Within r²SCAN+rVV10, triclinic Ge3Nb8SiTe16 in No. 2 is found to have a ρ of 6.79 g/cc, an E_hull (compound itself excluded from the hull) of 3 meV per atom and a cohesive energy (E_coh) of 4.52 eV/atom.
4H-Ge (+4.5% shear strain between [0001] and [11-20]) was studied in Tersoff (force field), where its wavenumber of the lowest-lying optical phonon at the Brillouin zone centre (negative if imaginary) equals 73.11 cm⁻¹.
rhombohedral Zr2CAs in No. 160 was studied in r2SCAN, where its mean density of states in a window of roughly ±0.2 eV centred on EF equals 0.543 states/eV per atom, its average Fermi velocity equals 3.714 10⁵ m/s, its polarization-averaged intraband plasma energy equals 3.619 eV, its Drude ħω_p (ab-plane component) equals 4.012 eV, its ħω_p,c equals 2.664 eV and its orientation-averaged ρλ product equals 15.43 10⁻¹⁶ Ω m².
Within r²SCAN+rVV10, SiCN:H glass (13 at.% Si, 63 at.% C, 6 at.% N and 18 at.% H, ρ = 2.643 g/cm³) (remark: a learned potential made the glass; the glass is under strong stress) is found to have a P of 10.2 GPa.
cubic NaKInGaF6 in No. 216 (+4.5% shear strain between [001] and [110]) was studied in M06-SX, where its calculated minimum direct energy gap equals 5.489 eV, its strain energy Es equals 1.913 meV per atom and its shearing stress (τ) equals 0.937 GPa.
Within r2SCAN, orthorhombic intermetallic Sm5Rh4 in No. 62 is found to have a number of 5d electrons per samarium atom in filled states of 2.0, an occupied Sm 5d band centre relative to EF of -2.27 eV, a number of 4d electrons per rhodium atom in filled states of 8.4 and an occupied Rh 4d band centre relative to EF of -2.33 eV.
Within r²SCAN+U, Ca3CoScO6 in R-3c (at 300 K) is found to have an a-axis κph within one 100 nm crystallite of 5.0 W/mK, a b-axis lattice thermal conductivity of a single 100 nm grain of 5.0 W/mK and a single-grain lattice thermal conductivity κl (c axis, 100 nm grain) of 11 W/mK.
orthorhombic magnesium phosphide (MgP2) in No. 64 was studied in HSE06 (remark: doubtful: it includes the strain energy of another functional's geometry), where its formation energy equals -0.45 eV/atom.
Within r²SCAN+D3(BJ), niobium-site molybdenum in tetragonal niobium ruthenium silicide (NbRu3Si2) in No. 123 (1 in 4) is found to have a substitutional energy of 0.50 eV.
Within r2SCAN, tetragonal strontium lanthanum cobalt phosphide (SrLa3Co8P8) in No. 123 (remark: metallic, and in good metals electrons carry most of the heat) is found to have a bulk/shear modulus ratio of 1.95, a longitudinal wave speed cL of 5.45 km/s, a shear sound velocity of 3.01 km/s, a mean sound velocity vm of 3.36 km/s, a Debye temperature θD of 396 K and a κL,min of 1.0 W/mK.
L10 CoNi(110) surface (6.9 Å film) was studied in r²SCAN+SOC, where its electron work function equals 4.65 eV.
monoclinic zinc palladium gallium oxide (ZnPdGaO4) in No. 12 (at 600 K) was studied in r2SCAN, where its κL equals 4.2 W/mK, its κL (isotopically pure) equals 4.2 W/mK, its κph with boundary scattering for 100 nm grains equals 3.3 W/mK, its lattice component of thermal diffusivity equals 1.2 mm²/s, its volumetric heat capacity at constant volume equals 3.53 MJ/(m³ K) and its heat-capacity-weighted relative anharmonic linewidth (% of phonon frequency) equals 6.2.
cubic GeSi64(111) surface in No. 215 (Ge termination above 16 Si and, on the other side, 16 Si termination above Si) was studied in r2SCAN, where its mean specific surface energy equals 1.40 J/m² and its average of the principal surface stresses (mean of both faces, tension positive) equals 0.7 N/m.
BeFeF5 in Pnma was studied in r²SCAN+U, where its E above hull equals 27 meV per atom and its ρ equals 2.67 g/cc.
Within r2SCAN, cubic intermetallic Ta7Nb9 in No. 221 is found to have a calculated band gap including spin-orbit coupling of 0.00 eV.
Within SCAN+rVV10, tetragonal intermetallic MgIr2Ga in No. 123 (-0.75% biaxial strain in the (100) plane) is found to have a mean density of states in a window of roughly ±0.2 eV centred on EF of 0.266 states/eV per atom, an average Fermi velocity of 9.142 10⁵ m/s, a strain energy Es of 2.090 meV per atom and a mean in-plane normal stress in the tension-positive convention of -3.486 GPa.